Computed values

At the r²SCAN level, ZnPdSc (Cmcm, orthorhombic) shows a cell volume of 204.6 Å³ and a number of atoms in the cell of 12.

At the PET-MAD-S 1.6+D3(BJ) (machine-learned potential) level, Zn3Be2S4Se (R3m, rhombohedral) shows a cell volume (hexagonal axes) of 534.1 Å³, a number of atoms in the cell of 30 and a volume per atom of 17.80 Å³.

According to PET-OMat-S+D3(BJ) (machine-learned potential), ScSb2O4Cl (P4/mmm, tetragonal) has a cell volume of 116.2 Å³ and a number of atoms in the cell of 8.

According to r²SCAN, GeBrCl (R3m, rhombohedral) has a cell volume (hexagonal axes) of 259.6 Å³, a number of atoms in the cell of 9 and a volume per atom of 28.84 Å³.

According to GGA-PBEsol, Rb2GeS3 (C2/m, monoclinic) has a cell volume of 720.8 Å³ and a number of formula units Z of 4.

According to rev-vdW-DF2, IrTeI (P42/mmc, tetragonal) has a cell volume of 348.8 Å³ and a number of formula units Z of 4.

At the r²SCAN level, SrSb2 (P21/m) shows a cell volume of 196.0 Å³, a number of atoms in the cell of 6 and a volume per atom of 32.67 Å³.

According to r2SCANh, MnLaSbO6 (P312, trigonal) has a cell volume of 117.9 Å³, a number of atoms in the cell of 9 and a volume per atom of 13.10 Å³.

At the r²SCAN level, CaGaTaO5 (C2/c) shows a cell volume (Z = 4) of 414.7 Å³.

According to PET-MAD-S 1.6 (machine-learned potential), Ba2ZnWS6 (Fm-3m) has a cell volume (40 atoms) of 906.7 Å³.

According to MS-B86bl, Ga2Cu2Se3S (C2, monoclinic) has a cell volume of 341.2 Å³ and a number of formula units Z of 2.

At the PET-OMAD-S (machine-learned potential) level, ordered Sc0.5In0.25Al0.25N (R-3m, rhombohedral) shows a cell volume (hexagonal axes, 24 atoms) of 259.0 Å³ and a volume per atom of 10.79 Å³.